Simulation summary

La3CmW6O24 [P1] by r2SCAN => unit cell volume (34 atoms) 510.0 Å³, volume per atom 15.00 Å³
CaHgAs [C2/m] by LDA => volume of the unit cell 289.3 Å³, number of formula units Z 4
Mo12As3P [Fm-3] by SG4 => cell volume (64 atoms) 935.8 Å³, volume per atom 14.62 Å³
KSc20Se30 [#10] by r2SCAN => cell volume (Z = 1) 1355 Å³, volume per atom 26.56 Å³
AlN5Sc3Y [#44] by PBEsol => conventional cell volume (Z = 2) 227.3 Å³
C3Cr2La2 [#12] by optPBE-vdW => unit cell volume 209.2 Å³, number of atoms in the cell 14, volume per atom 14.94 Å³
CaNaSb [#216] by WC => unit cell volume 390.4 Å³, number of formula units Z 4
luzonite Ga3AlAs4 [P-43m] by r2SCAN => cell volume (8 atoms) 182.3 Å³, volume per atom 22.79 Å³
AgCs2F7Zn2 [#139] by r2SCAN => cell volume (Z = 2) 386.4 Å³
Ca4Fe3H22Mg4 [#215] by r2SCAN => unit cell volume (Z = 1) 292.1 Å³
SiC [P3m1] by HSEsol => unit cell volume (10 atoms) 101.8 Å³
As2S3 [#31] by r²SCAN+rVV10 => volume of the unit cell 262.6 Å³, number of formula units Z 2
Zr5Ga [Cmmm] by r2SCAN => unit-cell volume 258.3 Å³, number of formula units Z 2
Cu3Fe [#123] by SevenNet-l3i5 (machine-learned potential) => unit cell volume (4 atoms) 47.82 Å³
L12 Ag3Au by LDA => conventional cell volume 64.74 Å³, number of atoms in the cell 4
GeNiTi [#189] by PBEsol => unit cell volume (9 atoms) 121.4 Å³
Cu2HgPbSe4 [#121] by r²SCAN+SOC => volume of the unit cell 406.4 Å³, number of formula units Z 2
La5InSe4 [I4/m] by PBEsol => unit cell volume (Z = 2) 571.6 Å³
C6H20N4Si [#2] by r²SCAN+rVV10 => cell volume (62 atoms) 515.8 Å³
Au2S4SnZn [#121] by PET-MAD-S 1.6 (machine-learned potential) => cell volume V 359.1 Å³, number of atoms in the cell 16
Mg4Bi [P-3m1] by HSE06 => unit cell volume 124.9 Å³, number of atoms in the cell 5
Ge4ScZr [#216] by r2SCAN => unit cell volume 444.7 Å³, number of formula units Z 4, volume per atom 18.53 Å³
O7RuY2 [#8] by r²SCAN+rVV10 => conventional cell volume 2293 Å³, number of atoms in the cell 160, volume per atom 14.33 Å³
CuNiP2 [#164] by AM05 => volume of the unit cell 51.78 Å³, number of formula units Z 1